Computed values

With DFT (r2SCAN), we obtain for AlAmN2 (Fdd2) a calculated VBM–CBM gap of 0.12 eV.
Calculations on MoPd4 (I4/m) with EAM (force field) yield an atomic volume of 15.4 Å³/atom.
Calculations on Er2Cu2In (P4/mbm) with DFT (r2SCAN) yield a resistivity–mean free path product along the worst axis of 17.3 ×10⁻¹⁶ Ω m².
With a dielectric-dependent hybrid with spin–orbit coupling, we obtain for a LaLuO3/PbZrO3 heterostructure, (001) orientation, at the in-plane lattice constant of LaLuO3 a barrier height for holes going from the first layer to the second layer of -0.414 eV, a calculated bandgap of the first layer of 6.562 eV and a calculated bandgap of the second layer of 3.119 eV.
Calculations on Ba3MgRu2O9 (P-3m1) (at 300 K) with DFT (r2SCAN) yield a lattice component of thermal conductivity (κ_l) of 6.6 W m⁻¹ K⁻¹, a lattice thermal conductivity without isotope scattering of 6.7 W m⁻¹ K⁻¹, a phonon thermal conductivity for a grain size of 100 nm of 4.2 W m⁻¹ K⁻¹, a lattice contribution to the thermal diffusivity of 2.6 mm²/s, a constant-volume volumetric heat capacity ρc_v of 2.56 MJ/(m³ K) and a heat-capacity-weighted mean anharmonic linewidth relative to frequency (%) of 1.7.
With DFT (r2SCAN), we obtain for LuCrPoO6 (P-31c) an E above hull of 130 meV per atom, a cohesive energy of the solid of 5.10 eV per atom, a mass density of 7.85 g cm⁻³ and a DFT+SOC formation energy of -2.014 eV per atom.
With r²SCAN+rVV10, we obtain for HgIn2GaSnP5 (P21) a shear modulus of 36 GPa and a Young's modulus of 93 GPa.
With r²SCAN+rVV10, we obtain for Y3Bi2S (P-3m1) a Re ε_r at 633 nm wavelength of 7.8 and an imaginary dielectric function ε_2(633 nm) of 11.
With DFT (r2SCAN), we obtain for La4Au5Zn3 (Pm) a resistivity–mean free path product along the worst axis of 27.1 ×10⁻¹⁶ Ω m².
Calculations on brownmillerite Sr2In2O5 (Ima2) with hybrid DFT (HSE06) yield a total magnetic moment per atom of 0.00 μB per atom.
With PBEsol+DMFT, we obtain for Rh3Co5 (I-4m2) a largest screened d-shell local moment in the paramagnetic phase of 0.749 μB, a max. instantaneous d moment of 1.656 μB and an effective mass enhancement of 1.976.
Calculations on Ta5Ru3 (Cmmm) with PET-OMat-S (machine-learned potential) yield a formation energy from the elements of -0.31 eV per atom.